First-principles data

When Sr2CoWO6 [P-1] is calculated with r²SCAN+U, the mean-field ordering temperature is 34 K, the paramagnetic Curie–Weiss temperature is -35 K, the width of the magnon spectrum is 5.9 meV, the maximum spin wave speed c_max is 6.9 km/s and the min. magnon speed is 0.47 km/s.
When Zr2TiNb [P4/mmm] is calculated with DFT (r2SCAN) (remark: The state that began with all its spins parallel has moments of quite other sizes, and lies 71 meV per spin above this order in r2SCAN, which is far less than in the model. So its spins don't follow the model, and none of these values can be relied on), the mean-field ordering temperature is 968 K, the width of the magnon spectrum is 279 meV and the maximum spin wave speed c_max is 65 km/s.
We ran DFT (r2SCAN) on La2CoPt [Amm2] and found that its mean-field ordering temperature is 375 K.